compound; symmetry; system; theory; heat-carrier mean free path (median) [nm]; median group velocity v_g of the heat carriers [km s⁻¹]; median τ_ph (heat carriers) [ps]
elpasolite CrF6NaRb2; -; absolute temperature 300 K; r2SCAN+U; 22; 2.4; 9.5
As4Cd2GeSi; I-4; absolute temperature 300 K; r2SCAN+rVV10; 210; 2.2; 88
PSbSnZn; I2_12_12_1; absolute temperature 600 K; r2SCAN+rVV10; 84; 2.1; 34
fergusonite NbO4Y; C2/c; absolute temperature 600 K; r2SCAN; 5.1; 3.1; 1.5